First-principles data

BaCa2MgRh (P4/mmm) was studied in r²SCAN, where its net magnetic moment equals 0.68 μB per formula unit.
Ba4CeIr2O12 (R-3m) was studied in r²SCAN (remark: the magnetic order is undecided), where its net magnetic moment equals 0.00 μB per formula unit.